First-principles data

crystal  symmetry  method  result
MnSn2SbO8  Cmmm  r²SCAN+U shifted to the HSE06 gap  RI (long-wavelength limit) 2.00; high-frequency dielectric constant 4.00; index of refraction at 589 nm 2.05; double refraction at long wavelengths 0.092; birefringence Δn at 589 nm 0.106; direct absorption edge (α = 1 μm⁻¹) 3.91 eV
RbBBr4  Pmn21  r²SCAN+rVV10 shifted to the HSE06 gap  RI (long-wavelength limit) 1.72; high-frequency dielectric constant 2.97; index of refraction at 589 nm 1.75; double refraction at long wavelengths 0.020; birefringence Δn at 589 nm 0.021; constringence 40
Bi2ZnZrO6  R3  r²SCAN shifted to the HSE06 gap+SOC  RI (long-wavelength limit) 2.34; high-frequency dielectric constant 5.46; index of refraction at 589 nm 2.44; double refraction at long wavelengths 0.080; birefringence Δn at 589 nm 0.102; constringence 17
Ba4YRu3O12  Cm  r²SCAN shifted to the HSE06 gap  RI (long-wavelength limit) 2.50; high-frequency dielectric constant 6.23; index of refraction at 589 nm 3.36; double refraction at long wavelengths 0.630; birefringence Δn at 589 nm 1.989; direct absorption edge (α = 1 μm⁻¹) 1.74 eV